Simulation summary

[r²SCAN] Sc2AgGe2 (P4/mbm): unit-cell volume = 187.1 Å³, number of formula units Z = 2
[r²SCAN] SnZnSi2O6 (C2/c): conventional cell volume (40 atoms) = 531.8 Å³, volume per atom = 13.29 Å³
[r²SCAN] Bi2ZnB2O7 (Pba2): unit-cell volume (Z = 4) = 585.6 Å³
[PBE] cubic CuRh2O4: unit cell volume (56 atoms) = 635.0 Å³, volume per atom = 11.34 Å³